orthorhombic LaSb3Te7Se2 (C2221) by r²SCAN → modulus of elasticity in shear 11 GPa, Young modulus 27 GPa
tetragonal Zr2IrPt3Si4 (P-4m2) by r²SCAN → modulus of elasticity in shear 95.3 GPa, Young modulus 248 GPa, Poisson's ratio 0.30, ρ 11.2 g/cm³, bulk modulus (K) 205 GPa, elastic anisotropy (universal index) 0.24
orthorhombic Ca4Cu4Si3 (Cmcm) by r²SCAN → modulus of elasticity in shear 34.1 GPa, Young modulus 87.3 GPa, Poisson's ratio 0.28, ρ 3.83 g/cm³, bulk modulus (K) 65.9 GPa, elastic anisotropy (universal index) 0.67
monoclinic LiFeGeO4 (Pc) by r2SCAN+U → modulus of elasticity in shear 28 GPa, Young modulus 71 GPa